Computed values

formula, space group, system, method, remark, result
monoclinic As3SbSn2Zn2, C2, -, r²SCAN+rVV10, -, F_vib including zero-point energy at 50 K 27 meV per atom; F_vib including zero-point energy at 100 K 22 meV per atom; F_vib including zero-point energy at 200 K -1 meV per atom; F_vib including zero-point energy at 298 K -34 meV per atom; F_vib including zero-point energy at 600 K -180 meV per atom; F_vib including zero-point energy at 1000 K -434 meV per atom
trigonal AlIn2N6Sc3, P-3m1, -, TASK, -, reciprocal of the direction-averaged inverse hole effective mass 0.649 m₀
tetragonal Fr4NpO5, I4, -, r²SCAN+U, -, E_hull 0.0 meV per atom; D_calc 7.80 g/cc
trigonal La3MgN6P2, P-3m1, -, DFT-r2SCAN, -, plasma frequency 1.77 eV; Fermi-surface rms average of v_F 2.91 ×10⁵ m/s; product of electrical resistivity ρ and carrier mean free path λ 46.9 ×10⁻¹⁶ Ω m²; smallest principal plasma frequency 0.77 eV; Drude plasma energy (maximum over directions) 2.87 eV; electrical resistivity times electron mean free path (ρ·λ) for transport along the best axis 18.3 ×10⁻¹⁶ Ω m²
monoclinic Cu2Mn2Rb2STe3, C2, -, PET-OMat-S (machine-learned potential), not the ground state, bulk modulus 23 GPa
trigonal AlCFeV, P-3m1, -, DFT-r2SCAN, -, V 3d contribution to N(E_F) in states per eV per V atom 1.11; Fe 3d contribution to N(E_F) in states per eV per Fe atom 0.58; Al 3p contribution to N(E_F) in states per eV per Al atom 0.10; C 2p contribution to N(E_F) in states per eV per C atom 0.14
"InP/In0.75Ga0.25As0.8125P0.1875 heterojunction, strained to InP (001)", -, -, HSE06 + spin-orbit coupling, -, ΔE_c (In0.75Ga0.25As0.8125P0.1875 relative to InP) -0.335 eV; ΔE_v (InP relative to In0.75Ga0.25As0.8125P0.1875) -0.419 eV; calculated bandgap of InP 1.384 eV; calculated bandgap of In0.75Ga0.25As0.8125P0.1875 0.630 eV
rhombohedral Ba3NaO6Ta, R-3c, at T = 600 K, DFT-r2SCAN, -, median mean free path of heat carriers 16 nm; median group velocity of heat-carrying phonons 2.4 km s⁻¹; median phonon scattering time for heat-carrying modes 6.1 ps
monoclinic Cd4MgSe5TeZn, Cm, -, r²SCAN+SOC, -, volume 28 Å³ per atom
monoclinic Cd5I4P2, Pm, "bands: hse06, direction: fastest, kelvin: 300, field: 100, length: 50", ensemble Monte Carlo (on r²SCAN's valleys corrected by HSE06), -, transient electron drift velocity averaged over the initial 50 nm at 100 kV/cm 2.13 10⁷ cm/s; Monte Carlo electron mobility along the field 340 cm² V⁻¹ s⁻¹
rhombohedral As2K2Na2Zn, R-3m, -, r²SCAN+rVV10, -, average atomic basin volume of potassium from Bader analysis 24.4 Å³; average atomic basin volume of sodium from Bader analysis 12.8 Å³; average atomic basin volume of zinc from Bader analysis 33.8 Å³; average atomic basin volume of arsenic from Bader analysis 54.3 Å³
rhombohedral Ba2Ga6NiRu, R-3m, -, DFT-r2SCAN, -, σ_abs/V for a small spherical nanoparticle in water at λ = 400–700 nm 13 μm²/μm³; σ_abs/V for a small spherical nanoparticle in water at λ = 700–1350 nm 5.2 μm²/μm³